DFT results

| formula | symmetry | method | calculated absorption threshold measured from the band-gap energy [eV] | optical absorption edge at 10 μm⁻¹ (direct transitions only) [eV] | direct optical absorption coefficient α at λ = 589 nm [per μm] | ideal solar cell efficiency for a 0.5 μm thick absorber with direct absorption only [%] |
|---|---|---|---|---|---|---|
| NbHSeS | R3m | r2SCAN+rVV10 shifted to the HSE06 gap | 0.53 | 2.92 | 0.00 | 7.3 |
| CsK3Cu2As2 | Pm | r2SCAN+rVV10 shifted to the HSE06 gap | 0.36 | 2.45 | 3.7 | 21.5 |
| MgCrO3 | P-1 | r2SCAN+U shifted to the HSE06 gap | 0.14 | 2.77 | 0.00 | 13.2 |
| LaPtCl | R-3m, rhombohedral | r2SCAN+rVV10 shifted to the HSE06 gap | 0.37 | 1.78 | 45 | 20.6 |